Calculated properties

Q: What does optB86b-vdW give for tetragonal Rh5InAl4 intermetallic (space group P4/mmm, #123)?
A: The density of states within about 0.2 eV of the Fermi energy is 0.275 states/eV per atom.

Task: estimate the DFT-r2SCAN result for monoclinic rhodium copper telluride RhCuTe4 (space group P2/m, #10) (uniaxially strained by +1.6% along [100]).
Answer: density of states within about 0.2 eV of the Fermi energy 0.286 states/eV per atom, E_strained − E_unstrained 0.915 meV per atom and uniaxial stress σ (positive in tension) 0.765 GPa

Task: estimate the DFT (LDA) result for the (11-20) surface of SrYPt2P2 (space group P-3m1) (4.1 Å film).
Answer: density of states within about 0.2 eV of the Fermi energy 0.431 states/eV per atom

Q: What does DFT (LDA) give for monoclinic PdAu5 intermetallic (space group C2/m, #12) (constrained to the NiAu5 lattice)?
A: The density of states within about 0.2 eV of the Fermi energy is 0.280 states/eV per atom.

Task: estimate the DFT-PBEsol result for orthorhombic NbWCu2Rh2 intermetallic (space group Imm2, #44).
Answer: density of states within about 0.2 eV of the Fermi energy 0.998 states/eV per atom

Task: estimate the DFT-HSE06 result for monoclinic Pd2AgAu intermetallic (space group P2/m, #10).
Answer: density of states within about 0.2 eV of the Fermi energy 0.331 states/eV per atom and average electron speed at the Fermi level 7.023 10⁵ m/s

Task: estimate the optB88-vdW result for orthorhombic Sc2MnCo3 intermetallic (space group Cmmm, #65) (constrained to the Sc2MnRh3 lattice).
Answer: density of states within about 0.2 eV of the Fermi energy 0.617 states/eV per atom, spin polarization near E_F 30.69 % and maximum spin magnetic moment on a single atom 3.054 Bohr magnetons

Q: What does DFT-r2SCAN give for In2Sn7 (space group P-31m) (+1% biaxial strain in the (0001) plane)?
A: The density of states within about 0.2 eV of the Fermi energy is 0.432 states/eV per atom and the mean in-plane stress σ_∥ (positive = tensile) is 0.912 GPa.

Q: What does DFT-r2SCAN give for orthorhombic Hf3Nb intermetallic (space group Cmcm, #63) (remark: doubtful)?
A: The density of states within about 0.2 eV of the Fermi energy is 0.919 states/eV per atom.

Task: estimate the HSE12+SOC result for the (10-10) face of trigonal hafnium vanadium nitride Hf2VN3 (space group P-3m1, #164) (8.1 Å thick) (remark: doubtful).
Answer: density of states within about 0.2 eV of the Fermi energy 0.168 states/eV per atom

Q: What does N12 give for tetragonal Hf2VIn intermetallic (space group P4/mmm, #123) (biaxial ε_∥ = +1%, (001) plane)?
A: The density of states within about 0.2 eV of the Fermi energy is 1.076 states/eV per atom, the average electron speed at the Fermi level is 2.774 10⁵ m/s, the E_strained − E_unstrained is 1.700 meV per atom and the mean in-plane stress σ_∥ (positive = tensile) is 1.224 GPa.

Task: estimate the DFT-HSE06 result for tetragonal Hf4RhIn intermetallic (space group P4/mmm, #123) (biaxial ε_∥ = +2.4%, (001) plane).
Answer: density of states within about 0.2 eV of the Fermi energy 0.482 states/eV per atom and mean in-plane stress σ_∥ (positive = tensile) 3.042 GPa

Task: estimate the DFT (LDA) result for TaWS4 (space group P-6m2).
Answer: density of states within about 0.2 eV of the Fermi energy 0.396 states/eV per atom

Q: What does rev-vdW-DF2 give for Ba2PdCuAl6 (space group R-3m)?
A: The density of states within about 0.2 eV of the Fermi energy is 0.286 states/eV per atom.

Task: estimate the DFT (LDA) result for orthorhombic CuAuAgSbTe4 (space group P222, #16).
Answer: density of states within about 0.2 eV of the Fermi energy 0.660 states/eV per atom

Q: What does HSEsol give for monoclinic Pb7Sn3 intermetallic (space group C2/m, #12) (constrained to the In7Sn3 lattice) (remark: doubtful)?
A: The density of states within about 0.2 eV of the Fermi energy is 0.372 states/eV per atom.

Task: estimate the r2SCAN+SOC result for TaNi5 (space group P-62m) (-4.5% uniaxial strain along [0001]) (remark: doubtful: the average over energy may be far from the value at the Fermi level itself, and can even change the other way).
Answer: density of states within about 0.2 eV of the Fermi energy 0.724 states/eV per atom

Q: What does DFT-HSE06 give for monoclinic chromium manganese phosphide CrMn3P4 (space group Pm, #6)?
A: The density of states within about 0.2 eV of the Fermi energy is 0.268 states/eV per atom, the spin polarization near E_F is -8.18 % and the maximum spin magnetic moment on a single atom is 2.565 Bohr magnetons.

Q: What does rVV10 give for a sheet of TaSn2PtSe8 (space group Pm) (1 layer)?
A: The density of states within about 0.2 eV of the Fermi energy is 0.219 states/eV per atom.

Task: estimate the DFT-r2SCAN result for a (110) slab of Sr4Mg3Ag intermetallic (around 11 Å in thickness, indices relative to the ordered structure's axes, outermost Sr exchanged for Ba).
Answer: density of states within about 0.2 eV of the Fermi energy 1.062 states/eV per atom

Task: estimate the WC result for the (110) surface of Hf3Mn2Ag (space group P4/mmm) (4.4 Å film).
Answer: density of states within about 0.2 eV of the Fermi energy 1.101 states/eV per atom, spin polarization near E_F -31.86 % and maximum spin magnetic moment on a single atom 1.758 Bohr magnetons

Q: What does rSCAN give for L12 Ni3Ge (space group Pm-3m) (-1.5% biaxial strain in the (111) plane) (remark: doubtful: the average over energy may be far from the value at the Fermi level itself, and can even change the other way)?
A: The density of states within about 0.2 eV of the Fermi energy is 0.561 states/eV per atom.

Task: estimate the DFT-HSE06 result for cubic barium iridium nitride Ba2IrN6 (space group Fm-3m, #225) (constrained to the Ba2IrO6 lattice).
Answer: density of states within about 0.2 eV of the Fermi energy 1.066 states/eV per atom

Task: estimate the DFT-HSE06 result for the (110) face of cubic ScIrCoSn intermetallic (space group F-43m, #216) (6.7 Å thick).
Answer: density of states within about 0.2 eV of the Fermi energy 0.296 states/eV per atom, spin polarization near E_F 40.38 % and maximum spin magnetic moment on a single atom 1.768 Bohr magnetons

Task: estimate the TM result for hexagonal strontium copper arsenide SrCuAs (space group P63/mmc, #194).
Answer: density of states within about 0.2 eV of the Fermi energy 0.105 states/eV per atom

Task: estimate the DFT-r2SCAN result for tetragonal ZrIr2Pt intermetallic (space group P4/mmm, #123).
Answer: density of states within about 0.2 eV of the Fermi energy 0.441 states/eV per atom, average electron speed at the Fermi level 6.029 10⁵ m/s, arithmetic mean of the Voigt and Reuss shear moduli 161.7 GPa, E_Hill 405.9 GPa, second-order elastic constant C11 448.4 GPa and second-order elastic constant C12 180.0 GPa

Task: estimate the DFT-HSE06 result for V2W2Mo3 (space group C2/m).
Answer: density of states within about 0.2 eV of the Fermi energy 0.379 states/eV per atom

Q: What does optB88-vdW give for the (100) surface of ZrTi4 (space group I4/m) (13.1 Å film)?
A: The density of states within about 0.2 eV of the Fermi energy is 1.522 states/eV per atom.

Q: What does DFT-PBEsol give for hexagonal lanthanum palladium phosphide LaPdP (space group P63/mmc, #194)?
A: The density of states within about 0.2 eV of the Fermi energy is 0.350 states/eV per atom.

Q: What does PBEsol+SOC give for orthorhombic Hf3V2In intermetallic (space group Cmmm, #65)?
A: The density of states within about 0.2 eV of the Fermi energy is 1.072 states/eV per atom, the maximum spin magnetic moment on a single atom is 1.680 Bohr magnetons and the maximum magnitude of the site-projected orbital moment is 0.126 Bohr magnetons.

Q: What does DFT (LDA) give for tetragonal barium rhodium iridium silicide BaRhIrSi2 (space group I-4m2, #119)?
A: The density of states within about 0.2 eV of the Fermi energy is 0.269 states/eV per atom.

Task: estimate the DFT-r2SCAN result for tetragonal titanium tantalum nitride TiTa2N (space group P4/nmm, #129) (constrained to the TiV2N lattice).
Answer: density of states within about 0.2 eV of the Fermi energy 0.478 states/eV per atom